DFT results

Gd2S3-type yttrium oxide, Y vacancy defect, crystallographic site 4c, frac. coords. [0.18, 0.25, 0.2]; r²SCAN with HSE06 band edges (remark: further charges may be stable); unpaired electrons (charge +1) 2; unpaired electrons (charge -2) 1; unpaired electrons (charge -3) 0.00
Li8TaNb7O24 in R3, Li vacancy defect, on the 3a site, fractional coordinates 0, 0, 0; r²SCAN with HSE06 band edges; unpaired electrons (charge +2) 1; unpaired electrons (charge +1) 0.00; unpaired electrons (charge -1) 0.00
Bi2O2(SeO4) in Ccce, La on Bi's site; r²SCAN with HSE06 band edges; unpaired electrons (charge +3) 1; unpaired electrons (charge +2) 0.00; unpaired electrons (charge +1) 1; unpaired electrons (charge 0) 0.00
InBr3 in R-3, Se on Br's site; r²SCAN+rVV10 with HSE06 band edges; unpaired electrons (charge +3) 0.00; unpaired electrons (charge +1) 0.00; unpaired electrons (charge 0) 1; unpaired electrons (charge -1) 0.00
Hg4BeSe5 in I-4, Se-on-Hg antisite; r²SCAN+rVV10 with HSE06 band edges (remark: further charges may be stable); unpaired electrons (charge +2) 0.00; unpaired electrons (charge +1) 1; unpaired electrons (charge 0) 0.00
kesterite Ag2ZnGeS4 in I-4, vanadium replacing Zn; r²SCAN with HSE06 band edges; unpaired electrons (charge +2) 1; unpaired electrons (charge +1) 2; unpaired electrons (charge 0) 3
langasite-type La3Ga5SnO14, Cr replacing Sn; r²SCAN with HSE06 band edges (remark: By its imaginary polar vibration the perfect crystal would distort at 0 K, and these numbers are for the undistorted form); unpaired electrons (charge +2) 0.00; unpaired electrons (charge +1) 1; unpaired electrons (charge 0) 2; unpaired electrons (charge -1) 3
rhombohedral BiI3 in R-3, interstitial Cu; r²SCAN+rVV10 with HSE06 band edges (remark: further charges may be stable); unpaired electrons (charge +2) 1; unpaired electrons (charge +1) 0.00; unpaired electrons (charge -1) 0.00
Sr6Sc2Al4O15 in C2, Al vacancy, site 4c at 0.19 0.04 0.76; r²SCAN with HSE06 band edges (remark: further charges may be stable); unpaired electrons (charge +3) 0.00; unpaired electrons (charge +2) 1; unpaired electrons (charge +1) 0.00; unpaired electrons (charge 0) 1; unpaired electrons (charge -2) 1; unpaired electrons (charge -3) 0.00
YScO2Se in P21/m, N replacing Se; r²SCAN with HSE06 band edges (remark: further charges may be stable); unpaired electrons (charge +2) 1; unpaired electrons (charge +1) 0.00; unpaired electrons (charge -1) 0.00
Au2(SeO3)2(SeO4) in Cmc21, F replacing O, on the 4a site, fractional coordinates 0, 0.29, 0.81; r²SCAN+rVV10 with HSE06 band edges; unpaired electrons (charge +1) 0.00; unpaired electrons (charge 0) 1; unpaired electrons (charge -1) 0.00
Y3AlO6 in Cmc21, O self-interstitial; r²SCAN with HSE06 band edges; unpaired electrons (charge +2) 0.00; unpaired electrons (charge +1) 1; unpaired electrons (charge 0) 0.00; unpaired electrons (charge -2) 0.00